Simulation summary

MACE-MPA-0 (machine-learned potential) run on Mg2CdZn3O6 (#47) finished: unit-cell volume = 128.0 Å³, number of atoms in the cell = 12
r2SCAN run on Ti6RhZn5 (#71) finished: unit cell volume = 365.3 Å³, number of formula units Z = 2
PET-MAD-S 1.6 (machine-learned potential) run on BaSr4SnS6 (#12) finished: volume of the conventional unit cell (Z = 2) = 673.4 Å³
HSE06 run on Rb2LiTeH (#123) finished: cell volume = 151.7 Å³, number of formula units Z = 1
HSE06 run on columbite-type CaNb2O6 finished: volume of the unit cell (36 atoms) = 454.3 Å³
r2SCAN run on La8CoRuPt2 (#10) finished: conventional cell volume = 391.1 Å³, number of formula units Z = 1
PBEsol+D3(BJ) run on Rb2KAsCl6 (Fm-3m) finished: cell volume (40 atoms) = 1168 Å³, volume per atom = 29.21 Å³
PET-OMAD-S (machine-learned potential) run on Pb2SiN4 (Pm) finished: unit cell volume = 200.9 Å³, number of formula units Z = 2, volume per atom = 14.35 Å³
r2SCAN+rVV10 run on TaNi2 (#227) finished: unit cell volume (24 atoms) = 300.0 Å³
r2SCAN+rVV10 run on SbTeI (#156) finished: unit cell volume (3 atoms) = 109.1 Å³
r2SCAN run on Pr4Ru3Rh12Hg9B8 (#183) finished: conventional cell volume = 601.2 Å³, number of formula units Z = 1
PET-OMAD-S (machine-learned potential) run on Mg5S3SeTe (Imm2) finished: unit cell volume = 503.0 Å³, number of formula units Z = 2
GAM run on CaY2TiP4 (#10) finished: unit-cell volume = 166.8 Å³, number of formula units Z = 1
SevenNet-l3i5 (machine-learned potential) run on Nb2WMo4 (R3m) finished: cell volume V (hexagonal axes, Z = 3) = 347.2 Å³, volume per atom = 16.53 Å³
r2SCAN+rVV10 run on Sr8Sb5Br (I-4) finished: unit cell volume = 980.6 Å³, number of atoms in the cell = 28, volume per atom = 35.02 Å³
PBEsol run on zinc-blende SnC finished: volume of the unit cell = 127.6 Å³, number of formula units Z = 4
r2SCAN run on Zr2SiN4 (#64) finished: cell volume = 681.0 Å³, number of formula units Z = 8, volume per atom = 12.16 Å³
HSE06 run on Sc2MoGa3 (R-3m) finished: unit cell volume (hexagonal axes) = 316.4 Å³, number of formula units Z = 3, volume per atom = 17.58 Å³
PBEsol run on HfZrN (#65) finished: unit cell volume (Z = 4) = 184.9 Å³, volume per atom = 15.41 Å³
PBE run on RuV2WO10 (#31) finished: cell volume V (Z = 2) = 445.9 Å³
PBE run on Al4AsPO3 (#187) finished: cell volume V (Z = 1) = 131.0 Å³
PET-OMAD-S (machine-learned potential) run on Na2TiMoO6 (#146) finished: cell volume V (hexagonal axes) = 338.8 Å³, number of formula units Z = 3
HSE06 run on Ba15PbCu32O32 (#119) finished: unit-cell volume = 2658 Å³, number of formula units Z = 2
r2SCAN+rVV10 run on Cs2PdCl4 (#139) finished: unit-cell volume (Z = 2) = 504.3 Å³